Calculated properties

- BiLa₃PO (space group P2₁/m): r2SCAN+rVV10 average Bader charge of La 1.66 e, average Bader charge of Bi -1.74 e, average Bader charge of P -1.86 e, average Bader charge of O -1.37 e
- PdNa₂H₄ (space group I4/mmm), carriers: electrons: a thermal average over PBEsol's bands (fitted to HSE06's, with spin-orbit coupling) n-type conductivity effective mass from HSE06 bands 0.492 mₑ
- FrAuH2 (space group R-3m): r2SCAN+rVV10 formation energy relative to the convex hull 0.0 meV per atom, crystal density 7.58 g/cm3, SOC-corrected formation energy -0.263 eV/atom
- (112̄0) LN-type TiZnO₃ surface, terminated by 2 O over O: DFT-r2SCAN displacement of surface oxygen atoms away from the middle of the slab -0.08 Å
- InPtEr (space group P6̄2m): DFT-r2SCAN average imaginary part of the interband relative permittivity (800–2500 nm) 23
- GaIn₅P₂Sb₄ (space group Pmm2), magnesium substitutional on indium (Mg_In) (site 4 of 5), 1 out of 10: DFT-PBEsol (remark: doubtful: it includes the strain energy of another functional's geometry) substitution energy 0.06 eV
- (001) Mn₂Sc₂GeSiC surface (space group Cm), terminated by Ge over Sc and, on the other side, terminated by Si over Sc: DFT-r2SCAN γ_avg 1.24 J/m2, mean tensile surface stress τ (in-plane average) 2.4 N/m
- ZrHgTlF₇ (space group Cmcm): DFT-r2SCAN formation energy relative to the convex hull 14 meV per atom, cohesive energy 4.36 eV/atom, crystal density 6.22 g/cm3, SOC-corrected formation energy -2.889 eV/atom